Simulation summary

PBE gives YIn2N3 [Immm] a unit cell volume (Z = 2) of 163.7 Å³ and a volume per atom of 13.64 Å³.

PET-OMAD-S (machine-learned potential) predicts that tetragonal calcium titanate [I4/mcm] has a unit-cell volume of 220.8 Å³ and a number of formula units Z of 4.

SG4 gives PdAl5 [I4/mcm] a unit cell volume (Z = 4) of 399.6 Å³.

r2SCAN gives CuPt2ScO6 [P42/nnm] a volume of the conventional unit cell of 234.2 Å³ and a number of atoms in the cell of 20.

HSE06 gives roquesite (copper indium sulfide) a unit cell volume (16 atoms) of 344.5 Å³.

r2SCAN+D3(BJ) predicts that MgSc2O [R3m] has a unit cell volume (hexagonal axes, Z = 3) of 204.9 Å³.

r2SCAN+D3(BJ) predicts that TeAsI [P21/m] has a volume of the unit cell (6 atoms) of 197.4 Å³.

PBEsol predicts that EuGe2-type CaSi2 [P-3m1] has a unit-cell volume of 62.56 Å³ and a number of formula units Z of 1.